{"formula": "C9H10N4S2", "sg": "P-1", "case": "N vacancy, site 2i at 0.39 0.29 0.87, in equilibrium with the phases into which the crystal would decompose", "xc": "r2SCAN+rVV10 with HSE06 band edges", "E_f(q = +1, EF = E_VBM) [eV]": 2.82, "E_f(q = 0, EF = E_VBM) [eV]": 3.67, "E_f(q = -1, EF = E_VBM) [eV]": 4.99, "E_f(q = -2, EF = E_VBM) [eV]": 9.68}
{"formula": "ordered ZnSe0.75S0.25", "sg": "P-43m", "case": "Li substituting for Zn (LiZn), in the growth that favours it most", "xc": "r2SCAN with HSE06 band edges", "remark": "further charges may be stable", "E_f(q = -1, EF = E_VBM) [eV]": 1.27}
{"formula": "Zn2Te3O8", "sg": "C2/c", "case": "Sm substituting for Te (SmTe), site 8f at 0.14 0.2 0.05, in the growth that favours it most", "xc": "r2SCAN with HSE06 band edges", "remark": "further charges may be stable", "E_f(q = +1, EF = E_VBM) [eV]": 1.88, "E_f(q = 0, EF = E_VBM) [eV]": 3.12, "E_f(q = -1, EF = E_VBM) [eV]": 4.49}
{"formula": "Zr2Pt2GaBi", "sg": "I-42d", "case": "interstitial H, in the growth that favours it most", "xc": "r2SCAN with HSE06 band edges", "E_f(q = +1, EF = E_VBM) [eV]": 0.62, "E_f(q = -1, EF = E_VBM) [eV]": 2.45}
{"formula": "SrMg2N2", "sg": "P-3m1", "case": "S on N's site, in the growth that favours it most", "xc": "r2SCAN with HSE06 band edges", "E_f(q = +1, EF = E_VBM) [eV]": 0.31, "E_f(q = 0, EF = E_VBM) [eV]": 3.21}
{"formula": "Dy3AgGeS7", "sg": "P63, hexagonal", "case": "Dy antisite on the Ag site, growth conditions most conducive to defect formation", "xc": "r2SCAN with HSE06 band edges", "remark": "further charges may be stable", "E_f(q = +2, EF = E_VBM) [eV]": -1.07, "E_f(q = 0, EF = E_VBM) [eV]": 3.52}
{"formula": "Na4AgF5", "sg": "Immm", "case": "Ag vacancy, in the growth that favours it most", "xc": "r2SCAN with HSE06 band edges", "remark": "further charges may be stable; Its formation energy is below zero at every Fermi level, so either the crystal takes up this defect in bulk, or a competing phase that would limit it isn't listed", "E_f(q = 0, EF = E_VBM) [eV]": -0.83, "E_f(q = -1, EF = E_VBM) [eV]": 1.13}
{"formula": "ordered SrSe0.25S0.75", "sg": "C2/m", "case": "La substituting for Sr (LaSr), site 4i at 0.13 0 0.38, in the growth that favours it most", "xc": "r2SCAN+rVV10 with HSE06 band edges", "E_f(q = +1, EF = E_VBM) [eV]": -2.53, "E_f(q = 0, EF = E_VBM) [eV]": 0.69}
{"formula": "GaAlN2", "sg": "P3m1", "case": "Pm on Ga's site, in the growth that favours it most", "xc": "r2SCAN with HSE06 band edges", "E_f(q = +1, EF = E_VBM) [eV]": 2.16, "E_f(q = 0, EF = E_VBM) [eV]": 2.46}
{"formula": "CuMgVO4", "sg": "Cmcm", "case": "N substituting for O (N_O), site 8f at 0 0.24 0.53, in the growth that favours it most", "xc": "r2SCAN with HSE06 band edges", "remark": "further charges may be stable", "E_f(q = 0, EF = E_VBM) [eV]": 3.64, "E_f(q = -1, EF = E_VBM) [eV]": 4.39}
{"formula": "Sr5Al2Sb6", "sg": "Pnma", "case": "Sn on Sb's site, site 4c at 0.5 0.25 0.91, in the growth that favours it most", "xc": "r2SCAN+rVV10 with HSE06 band edges", "E_f(q = +2, EF = E_VBM) [eV]": 1.40, "E_f(q = +1, EF = E_VBM) [eV]": 1.03, "E_f(q = 0, EF = E_VBM) [eV]": 0.94, "E_f(q = -1, EF = E_VBM) [eV]": 1.22}
{"formula": "SrBiO2Br", "sg": "Cmcm", "case": "Tm substituting for Bi (TmBi), in the growth that favours it most", "xc": "r2SCAN with HSE06 band edges", "E_f(q = +2, EF = E_VBM) [eV]": 1.04, "E_f(q = +1, EF = E_VBM) [eV]": 0.46, "E_f(q = 0, EF = E_VBM) [eV]": 0.94}